Task: estimate the DFT-LDA result for B2 CoHf (space group Pm-3m) (remark: not the ground state; without LO-TO splitting).
Answer: top optical phonon 174 cm-1

Q: What does r2SCAN+rVV10 give for BaSrSn2Bi (space group Imm2)?
A: The interband ε2 (3 eV) is 12 and the interband ε2 (5 eV) is 6.5.

Task: estimate the r²SCAN result for Co5Fe3 (space group P4/mmm).
Answer: net moment 2.26 μB/atom

Task: estimate the r²SCAN result for a BaCaSn3(110) slab (space group Cmce) (Sn termination above Sn).
Answer: work function 3.73 eV

Q: What does r²SCAN give for BaCaCuGeSi2 (space group Fmmm)?
A: The wavelength (dip in reflectance) is 430 nm and the reflectance (dip in reflectance) is 41 %.

Q: What does GGA-PBEsol give for B2FeMn2 (space group P4/mbm)?
A: The electron phonon coupling lambda (carriers by spin, minority) is 0.45 and the transport electron phonon coupling (carriers by spin, minority) is 0.46.

Task: estimate the r2SCAN+U+rVV10 result for CoF2O6S2 (space group P-3).
Answer: bulk over shear modulus 1.31, longitudinal sound speed 4.01 km/s, transverse sound speed 2.47 km/s, mean sound speed 2.72 km/s, Debye temperature 346 K and minimum lattice thermal conductivity 0.91 W/(m K)

Task: estimate the HSE06+SOC result for Bi2Se2Te (space group R3m).
Answer: undoped conductivity over relaxation time (300 K) 0.25 ×10¹⁸ per Ω m s, undoped conductivity over relaxation time (600 K) 1.0 ×10¹⁸ per Ω m s and undoped conductivity over relaxation time (900 K) 2.5 ×10¹⁸ per Ω m s

Q: What does r2SCAN+SOC give for free carriers (electrons) in hexagonal CrSi2 (remark: The undoped crystal's own electrons and holes change the coefficient by 10 μV/K or more up to 10¹⁹ per cm³ at 600 K and up to 10²⁰ at 900 K, and the second set's often at heavier doping and lower temperature too. Those values, of which some even have their sign reversed, hang on the gap, and on giving electrons and holes the same relaxation time. HSE06 gives these bands a gap of 1.37 eV)?
A: The Seebeck coefficient at 300 K (doping 1e+18 per cm³) is -584 μV/K, the Seebeck coefficient at 300 K (doping 1e+19 per cm³) is -387 μV/K, the Seebeck coefficient at 300 K (doping 1e+20 per cm³) is -200 μV/K and the Seebeck coefficient at 300 K (doping 1e+21 per cm³) is -68 μV/K.

Task: estimate the r2SCAN+U result for B2O4V (space group C2/c).
Answer: largest atomic moment 2.18 μB, magnetisation 0.00 T and lead of parallel spins over the best other order -231 meV per magnetic atom

Q: What does r2SCAN+rVV10 give for AlB2N3 (space group Cm) (-2% uniaxial strain along [100])?
A: The volume is 8.4 Å³/atom.

Q: What does r2SCAN+rVV10 give for C12H10ClIN2 (space group P-1)?
A: The electron mass (at 19° from the normal to the ab plane) is 1.7 m_e, the electron mass (at 13° from b) is 16 m_e and the electron mass (at 21° from a) is 28 m_e.

Q: What does r2SCAN+SOC give for p-type transport in O12TeY6 (space group R-3)?
A: The Seebeck coefficient at 900 K (doping 1e+18 per cm³) is 850 μV/K, the Seebeck coefficient at 900 K (doping 1e+19 per cm³) is 651 μV/K, the Seebeck coefficient at 900 K (doping 1e+20 per cm³) is 453 μV/K and the Seebeck coefficient at 900 K (doping 1e+21 per cm³) is 253 μV/K.

Task: estimate the r2SCAN+rVV10 result for C13H8Cl2O (space group C2/c).
Answer: electron density of states mass 4.5 m_e, effective density of conduction states at 300 K 2.4e+20 per cm³, distance to the next conduction band 0.35 eV, hole mass 14 m_e, hole density of states mass 9.4 m_e and effective density of valence states at 300 K 7.2e+20 per cm³

Q: What does r2SCAN+rVV10 give for NaBiSn2Br8 (space group P2/m)?
A: The field gradient Vzz (Na) is 0.49 ×10²¹ V/m², the field gradient's asymmetry (Na) is 0.41, the quadrupole coupling size (Na) is 1.23 MHz, the highest NQR line (Na) is 0.630 MHz, the field gradient Vzz (Bi) is 5.78 ×10²¹ V/m² and the field gradient's asymmetry (Bi) is 0.04.

Task: estimate the rev-vdW-DF2 result for a 1T-TaTe2(0001) slab (space group P-3m1).
Answer: work function 4.67 eV